Computed values

tetragonal O6Pb2TiZr [#99] by PBE → unit cell volume 143.6 Å³, number of atoms in the cell 10
orthorhombic Br2S2 [#41] by r²SCAN+rVV10 → unit cell volume 483.2 Å³, number of atoms in the cell 16
monoclinic Bi2In2Pt [#15] by PET-OMat-S (machine-learned potential) → unit cell volume 529.9 Å³, number of formula units Z 4
NaSc3S4 [P63mc] by r²SCAN+rVV10 → cell volume 299.4 Å³, number of formula units Z 2, volume per atom 18.71 Å³